r²SCAN gives Al3InN2P2 (P3m1, no. 156) a unit cell volume of 132.2 Å³, a number of formula units Z of 1 and a volume per atom of 16.53 Å³.